Within PET-OMat-S (machine-learned potential), orthorhombic LiH₂OBr in Cmcm is found to have a unit cell volume of 515.5 Å³ and a number of formula units Z of 8.

Within r2SCAN+U, monoclinic MoW₁₂Sc₁₁O₄₈ in P2/m is found to have a unit cell volume (72 atoms) of 843.1 Å³.

Within DFT-r2SCAN, tetragonal Pd₂EuSb₂ in P4/nmm is found to have a unit cell volume of 229.4 Å³, a number of atoms in the cell of 10 and a volume per atom of 22.94 Å³.

rhombohedral Tl₃AsSe₃ in R3m was studied in OFR2, where its unit cell volume (hexagonal axes, Z = 3) equals 599.0 Å³ and its volume per atom equals 28.52 Å³.

monoclinic BiPbO₂F in P2₁/m was studied in DFT-PBEsol, where its volume of the conventional unit cell equals 181.1 Å³, its number of formula units Z equals 2 and its volume per atom equals 18.11 Å³.

Within rVV10, hexagonal GaB₅N₄P₂ in P-6m2 is found to have a volume of the conventional unit cell of 155.1 Å³, a number of atoms in the cell of 12 and a volume per atom of 12.92 Å³.

Within r2SCAN+U+rVV10, FrMnCl3 in P63/mmc is found to have a conventional cell volume (10 atoms) of 286.3 Å³.

Within LAK, trigonal B₃ScAl₂N₆ in P31m is found to have a conventional cell volume of 108.1 Å³ and a number of atoms in the cell of 12.